Calculated properties

r2SCAN+U+rVV10 run on Br2Ti (P-3m1) finished: modulus of elasticity in shear = 11.0 GPa, Young's modulus E = 28.0 GPa, Poisson coefficient = 0.27, density ρ = 4.23 g/cm3, bulk modulus (K) = 18.8 GPa, universal anisotropy factor AU = 1.7; vs expt.: density = 4.66 g/cm³ (CdI2 type, X-ray diffraction)
r²SCAN run on Ta2RuRh (I4/mmm) finished: modulus of elasticity in shear = 64.1 GPa, Young's modulus E = 178 GPa, Poisson coefficient = 0.39, density ρ = 14.9 g/cm3, bulk modulus (K) = 260 GPa, universal anisotropy factor AU = 0.36
r²SCAN run on Al2BaMg2N4 (Cm) (remark: signs depend on the cell's orientation) finished: electronic part of the linear electro-optic coefficient r62 = -1.13 pm/V, electronic part of the linear electro-optic coefficient r21 = -1.20 pm/V, electronic part of the linear electro-optic coefficient r33 = 0.67 pm/V, electronic part of the linear electro-optic coefficient r31 = 0.42 pm/V, electronic part of the linear electro-optic coefficient r53 = 0.41 pm/V, electronic part of the linear electro-optic coefficient r11 = 0.70 pm/V
GGA-PBEsol run on Ti2Cu2C (R-3m) finished: atomic volume = 12.6 Å³/atom